Computed values

formula & symmetry & method & onset of direct absorption at 1 per μm [eV] & calculated onset above band gap [eV] & onset of direct absorption at 10 per μm [eV] & direct absorption at 589 nm [per μm] & efficiency of an ideal solar cell 0.5 μm thick by direct absorption [%] \\
\hline
LiBH4 (lithium tetrahydridoborate) & Ama2 & r2SCAN shifted to the HSE06 gap & 7.58 & 0.83 & 8.02 & 0.00 & 0.0 \\